When CrFe₇ (space group I4/mmm, #139) is calculated with r²SCAN, the unit cell volume is 188.2 Å³ and the number of formula units Z is 2. We ran r²SCAN on Ta₂AlB₆ (space group P6/mmm, #191) and found that its unit-cell volume (Z = 1) is 79.83 Å³ and its volume per atom is 8.870 Å³. When Ba2Mg3Ge (space group R-3m) is calculated with AM05, the cell volume (hexagonal axes, Z = 3) is 523.4 Å³ and the volume per atom is 29.07 Å³. When Ti5Al2 (space group C2/m) is calculated with SCAN+rVV10, the unit cell volume is 230.7 Å³ and the number of formula units Z is 2. We ran SCAN+rVV10 on SrHOI (space group P6₃mc, #186) and found that its cell volume V is 178.8 Å³ and its number of atoms in the cell is 8. We ran PET-MAD-S 1.6 (machine-learned potential) on Cs₃KAg₂Sb₂ (space group Pm, #6) and found that its unit cell volume (8 atoms) is 320.6 Å³. When Pt₆SnPb₅ (space group R32, #155) is calculated with r²SCAN, the unit cell volume (hexagonal axes, 36 atoms) is 790.9 Å³. We ran r²SCAN on HfCo₆Ga₅ (space group Cmmm, #65) and found that its cell volume V is 296.2 Å³ and its number of atoms in the cell is 24. When NaLiGeTeO₆ (space group R3, #146) is calculated with r²SCAN, the volume of the conventional unit cell (hexagonal axes, 30 atoms) is 341.7 Å³. We ran GGA-PBEsol on ScB₂N₃ (space group Cmc2₁, #36) and found that its cell volume V (24 atoms) is 189.2 Å³ and its volume per atom is 7.882 Å³. When In₂GeSe (space group I4̄2d, #122) is calculated with r²SCAN+rVV10, the unit cell volume (Z = 4) is 467.5 Å³. When CaAgMgSi₂ (space group I4̄m2, #119) is calculated with HSE, the volume of the unit cell is 199.6 Å³ and the number of formula units Z is 2. When ScPdZnAl (space group F4̄3m, #216) is calculated with PW91, the volume of the unit cell (16 atoms) is 260.2 Å³ and the volume per atom is 16.26 Å³. When MgAs₂ (space group I4₁22, #98) is calculated with r²SCAN+rVV10, the volume of the conventional unit cell is 286.3 Å³ and the number of formula units Z is 4. We ran HISS on ramsdellite TiO₂ and found that its volume of the unit cell is 134.7 Å³ and its number of atoms in the cell is 12. When Mg₃HgO₄ (space group P3m1, #156) is calculated with vdW-DF3-opt1, the unit cell volume is 104.5 Å³ and the number of atoms in the cell is 8. When La₅Ni₂PtGa₂Si₃BrF (space group P3m1, #156) is calculated with r²SCAN+rVV10, the unit cell volume (Z = 1) is 329.1 Å³ and the volume per atom is 21.94 Å³. We ran PET-OMat-S (machine-learned potential) on Ni₃Sb (space group Pm3̄m, #221) and found that its conventional cell volume is 51.54 Å³ and its number of atoms in the cell is 4. We ran r²SCAN on Ni3Zr4S8 (space group P3m1) and found that its unit cell volume (Z = 1) is 271.8 Å³. We ran r²SCAN on LaMgPH₂ (space group P4mm, #99) and found that its volume of the conventional unit cell is 86.90 Å³, its number of formula units Z is 1 and its volume per atom is 17.38 Å³. We ran r²SCAN on SrIr₂Ge₂ (space group I4/mmm, #139) and found that its cell volume (10 atoms) is 190.4 Å³ and its volume per atom is 19.04 Å³. We ran r²SCAN+rVV10+SOC on KHF₂ (space group R3̄m, #166) and found that its unit cell volume (hexagonal axes) is 200.0 Å³, its number of formula units Z is 3 and its volume per atom is 16.67 Å³. When Ruddlesden-Popper K₃Mn₂F₇ is calculated with r²SCAN+U, the volume of the conventional unit cell (Z = 2) is 377.5 Å³. We ran r²SCAN on TiCu₃Au₂ (space group P1̄, #2) and found that its volume of the conventional unit cell (24 atoms) is 343.0 Å³. When ScHfZr₃C₄Sb (space group P6₃mc, #186) is calculated with r²SCAN, the volume of the unit cell (Z = 2) is 297.4 Å³. We ran SevenNet-0 (machine-learned potential) on In₃Sc₂Os (space group P4/mmm, #123) and found that its volume of the unit cell (6 atoms) is 132.2 Å³. When Al4NPAs2 (space group I-4) is calculated with GGA-PBEsol, the volume of the conventional unit cell is 292.9 Å³ and the number of atoms in the cell is 16. When Hf₂Zr₂CN₃ (space group P3̄m1, #164) is calculated with OFR2, the cell volume is 95.37 Å³, the number of formula units Z is 1 and the volume per atom is 11.92 Å³. We ran SevenNet-0 (machine-learned potential) on HfSi₂O₆ (space group C222, #21) and found that its volume of the unit cell (Z = 2) is 311.8 Å³ and its volume per atom is 17.32 Å³. We ran r²SCAN on CsKAu (space group Cmcm, #63) and found that its unit cell volume (Z = 4) is 602.3 Å³. When La₄P₂Te₃ (space group P6̄m2, #187) is calculated with GGA-PBE, the volume of the conventional unit cell (9 atoms) is 321.5 Å³. We ran r²SCAN on MnRh₅ (space group Cmmm, #65) and found that its volume of the unit cell is 164.8 Å³ and its number of atoms in the cell is 12.